With r2SCAN meta-GGA, we obtain for strontium sulfite (P2₁/m) a unit cell volume (10 atoms) of 141.4 Å³ and a volume per atom of 14.14 Å³.

Calculations on La₂AcNpO₈ (P2₁/m) with r2SCAN meta-GGA yield a unit cell volume (Z = 2) of 404.6 Å³ and a volume per atom of 16.86 Å³.

With MACE-MPA-0+D3(BJ) (machine-learned potential), we obtain for Sb₄Ta₂O₁₁ (P1̄) a conventional cell volume of 496.3 Å³ and a number of formula units Z of 2.

Calculations on KLa2CuTeS3 (Cmcm) with r2SCAN meta-GGA yield a conventional cell volume (Z = 4) of 893.1 Å³ and a volume per atom of 27.91 Å³.

Calculations on Tl₄HfTe₄ (R3̄) with r2SCAN+rVV10 yield a volume of the conventional unit cell (hexagonal axes) of 2640 Å³, a number of atoms in the cell of 81 and a volume per atom of 32.59 Å³.

Calculations on NiTi (P2₁/m) with PET-MAD-S 1.6 (machine-learned potential) yield a unit cell volume (Z = 2) of 54.48 Å³.

With r2SCAN+U, we obtain for In2TiF6 (P-3m1) a cell volume V (Z = 1) of 145.1 Å³.

Calculations on AcAgBi₂ (P4/nmm) with r2SCAN+rVV10 yield a unit-cell volume (8 atoms) of 240.0 Å³.

With r2SCAN meta-GGA, we obtain for CaCd₂NpO₆ (R3) a cell volume V (hexagonal axes, 30 atoms) of 423.9 Å³.

With r2SCAN meta-GGA, we obtain for Cu₂MgO₄ (P2/c) a conventional cell volume of 152.0 Å³ and a number of formula units Z of 2.

With r2SCAN meta-GGA, we obtain for Ba₃Zn₂ (P3̄m1) a cell volume of 202.2 Å³, a number of formula units Z of 1 and a volume per atom of 40.43 Å³.

Calculations on κ-Zr₉Mo₄O₃ with r2SCAN meta-GGA yield a conventional cell volume of 550.7 Å³, a number of formula units Z of 2 and a volume per atom of 17.21 Å³.

With GGA-PBEsol, we obtain for RuCu₇ (P4/mmm) a conventional cell volume (Z = 1) of 93.37 Å³.

With MACE-MPA-0 (machine-learned potential), we obtain for BaPdO₃ (P6₃/mmc) a volume of the unit cell of 154.2 Å³ and a number of formula units Z of 2.

Calculations on LuNi4P2 (P42/mnm) with MACE-MPA-0 (machine-learned potential) yield a cell volume of 177.3 Å³ and a number of formula units Z of 2.

Calculations on PdTe2 (P-3m1) with PET-OMat-S (machine-learned potential) yield a volume of the unit cell of 76.10 Å³, a number of atoms in the cell of 3 and a volume per atom of 25.37 Å³.